At the r2SCAN+rVV10, against HSE06's band edges level, a Pd<sub>Cu</sub> center in orthorhombic CuGaTeSe in I2<sub>1</sub>2<sub>1</sub>2<sub>1</sub>, orthorhombic shows a depth of the defect's deepest level from the nearer band edge of 0.51 eV. At the a hydrogen-like model (on r2SCAN+rVV10's band mass) level, a Li<sub>Zn</sub> center in orthorhombic ordered Hg<sub>0.25</sub>Zn<sub>0.75</sub>Se in Pmn2<sub>1</sub>, orthorhombic (remark: a hydrogen-like estimate) shows a depth of the defect's deepest level from the nearer band edge of 0.06 eV and a depth of the impurity acceptor level above the top of the valence band of 0.06 eV.